First-principles data

BeCu2GeTe4 in I-4, no. 82 was studied in r²SCAN+rVV10, where its bulk modulus equals 60 GPa.

AlLa2Pt3Sn4 in P-4m2, no. 115 was studied in DFT-r2SCAN, where its reflectance (450 nm) equals 50 %, its reflectance (550 nm) equals 50 %, its reflectance (633 nm) equals 49 % and its reflectance (650 nm) equals 49 %.

Within DFT-HSE06, a Cu2S2Se2SnZn(100) slab in Fmm2, no. 42 (outermost layer ZnSnSe2, subsurface Cu2S2, from the bulk band edges) is found to have a surface electron affinity of 4.85 eV.

Within DFT-r2SCAN, CuSbS2 in Cc is found to have an electrons per atom (filled shells, Cu 3d) of 9.7, a band centre from the valence band top (filled shells, Cu 3d) of -1.80 eV, an electrons per atom (filled shells, Sb 5s) of 1.8, a band centre from the valence band top (filled shells, Sb 5s) of -8.97 eV, an electrons per atom (filled shells, Sb 5p) of 2.5 and an electrons per atom (filled shells, S 3p) of 4.7.

Within r²SCANh, La3Ga3Al2SnO14 in P321 is found to have a volume of 13.1 Å³/atom.

Na3YBi2S6 in C2/m was studied in DFT-HSE06, where its calculated least direct gap equals 2.95 eV, its calculated band gap with spin-orbit coupling equals 2.13 eV and its calculated least direct gap with spin-orbit coupling equals 2.32 eV.

MnNa2Se6Ti2 in C2/m, no. 12 was studied in DFT-r2SCAN, where its magnetisation equals 0.23 T.

Within DFT-PBEsol, Ca3O7Sc2 in I4/mmm, no. 139 is found to have a lowest optical phonon at the zone centre (negative if imaginary) of -132.7 cm⁻¹.

AsCu3F12Tl2 in R-3m, no. 166 was studied in r²SCAN+rVV10, where its magnetic moment equals 0.11 μB/atom.

Within DFT-r2SCAN, Al2Au6Pd in C2/m, no. 12 is found to have a plasma frequency of 6.21 eV, a rms Fermi velocity of 9.69 ×10⁵ m/s, a resistivity times mean free path of 13.0 ×10⁻¹⁶ Ω m², a lowest plasma frequency of 5.58 eV, a highest plasma frequency of 6.67 eV and a resistivity times mean free path along best axis of 11.2 ×10⁻¹⁶ Ω m².

non-crystalline Cu43W57 was studied in DFT-r2SCAN (remark: a learned potential made the glass; the alloy has partly unmixed; some cells are partly ordered), where its harmonic heat capacity (500 K) equals 0.185 J/(g K) and its harmonic heat capacity (600 K) equals 0.186 J/(g K).

Within DFT-HSE06, MgMn2Fe2(PO4)4 in P1 is found to have a calculated least direct gap of 0.94 eV.

Ag3Ga2Mg2 in C2/m, no. 12 was studied in DFT-r2SCAN, where its mean Bader charge (Mg) equals 1.54 e, its mean Bader charge (Ag) equals -0.45 e and its mean Bader charge (Ga) equals -0.87 e.

Within DFT-r2SCAN, AlFe3 in Immm, no. 71 is found to have an elastic constant (C11) of 199 GPa, an elastic constant (C12) of 126 GPa, an elastic constant (C13) of 150 GPa, an elastic constant (C22) of 307 GPa, an elastic constant (C23) of 33.5 GPa and an elastic constant (C33) of 292 GPa.

ordered Sn0.25Si0.25Ge0.5 in P3m1, no. 156 was studied in PET-OMat-S (machine-learned potential) (remark: without LO-TO splitting), where its highest zone-center phonon equals 371 cm-1.

Within r²SCAN+rVV10, C10H18CaCl2F2N2O4 in P2_1, no. 4 is found to have a density of 1.51 g/cm³.

Within DFT-r2SCAN, Ag4Au3Ba2In in P-4m2, no. 115 is found to have a shear modulus of 12.2 GPa, a Young's modulus of 34.2 GPa, a Poisson ratio of 0.40, a density of 9.46 g/cm³, a hydrostatic bulk modulus of 56.4 GPa and a universal anisotropy index of 0.29.

CaFeN in P42/mmc (double counting: following, bands: pbesol, kelvin: 600) was studied in PBEsol+DMFT at 600 K, paramagnetic, where its paramagnet's gap by DMFT equals 0.0 eV, its paramagnet's largest lasting local moment along one axis by DMFT equals 2.75 μB and its largest instantaneous local moment along one axis by DMFT equals 2.90 μB.

ordered In0.25Al0.75P0.25Sb0.75 in R3m, no. 160 was studied in DFT-PBEsol, where its volume equals 28.3 Å³/atom.

Within PBEsol+DMFT at 600 K with a fixed double counting, paramagnetic, B4CrMn2 in Immm, no. 71 is found to have a paramagnet's gap by DMFT of 0.0 eV, a mass enhancement by DMFT of 3.46, an electronic heat capacity coefficient γ by DMFT, per formula unit of 80.2 mJ/(mol K²), a largest instantaneous local moment along one axis by DMFT of 2.36 μB and a paramagnet's largest lasting local moment along one axis by DMFT of 1.49 μB.

Within DFT-r2SCAN, DyNaS2 in R-3m, no. 166 is found to have a lowest optical phonon at the zone centre (negative if imaginary) of 121.6 cm⁻¹.

Within DFT-r2SCAN, Ni2HfSi in P63/mmc is found to have a states at Fermi level with spin-orbit coupling of 0.68 per eV per atom and a cohesive energy with spin-orbit coupling of 5.71 eV/atom.

Within MACE-MPA-0 (machine-learned potential), Ag3NiPt2 in C2/m, no. 12 is found to have a formation energy of 0.05 eV/atom.

NaAl(AsO4)F in C2/c was studied in DFT-r2SCAN, where its elastic constant (C46) equals 15.0 GPa.